compound & space group & system & method & result \\
\hline
C3 V2 Zr1 & I4/mmm, no. 139 & at the lattice parameters of ZrTa2C3 & GGA-PBEsol & average nearest-neighbor distance 2.086 Å; ⟨d_NN⟩ (V site, 6-fold coordination) 2.233 Å \\
Ag3 Cs1 Na2 Sb2 & R-3m, no. 166 & - & r2SCAN+rVV10 & magnetization M 0.00 μB/atom \\